Calculated properties

| compound | symmetry | functional | volume of the conventional unit cell [Å³] | number of formula units Z |
|---|---|---|---|---|
| Ba(ClO4)2 | Fddd | r2SCAN+rVV10 | 1192 | 8 |